{"formula": "tetragonal Cu2MgO4", "sg": "I41/amd", "case": "at 600 K", "xc": "DFT (r2SCAN)", "median group velocity of heat-carrying phonons along the direction of lowest thermal conductivity [km s⁻¹]": 2.0, "median lifetime of the phonons responsible for heat conduction along the hardest heat-flow direction [ps]": 12}
{"formula": "SrNbVO6", "sg": "P21/c", "xc": "DFT (r2SCAN)", "ρ [g/cm3]": 4.22, "ΔE vs. competing phases [meV per atom]": 5, "atomisation energy per atom [eV per atom]": 6.31}
{"formula": "hexagonal Ti6Ge2Sb", "sg": "P-62m", "xc": "DFT (r2SCAN)", "reflectivity (450 nm) [%]": 50, "reflectivity (550 nm) [%]": 40, "reflectivity (633 nm) [%]": 57, "reflectivity (650 nm) [%]": 58}
{"formula": "triclinic WAlS3O", "sg": "P-1", "xc": "AM05", "calculated Eg [eV]": 0.00}
{"formula": "trigonal Sc2CF2", "sg": "P-3m1", "case": "2D sheet, 2 layers", "xc": "r2SCAN+D3(BJ)", "conduction band minimum below the vacuum level [eV]": 3.72}
{"formula": "KRb3SeSO6", "sg": "P3m1", "xc": "DFT (r2SCAN)", "maximum zone-centre phonon frequency ω_max of the modelled cell [cm-1]": 954.2}
{"formula": "LaPt2Sn2", "sg": "P21/m", "xc": "DFT (r2SCAN)", "EFG Vzz (La) [×10²¹ V/m²]": 4.55, "EFG asymmetry (La)": 0.59, "absolute value of the nuclear quadrupole coupling constant of lanthanum [MHz]": 22.7, "highest zero-field quadrupole resonance frequency of the La nuclei [MHz]": 4.68}
{"formula": "cubic Ni2TiGe", "sg": "Fm-3m", "xc": "DFT (r2SCAN)", "L* (CIELAB colour)": 74, "a* (CIELAB colour)": 3, "CIE 1976 b* coordinate": -4, "C*": 5}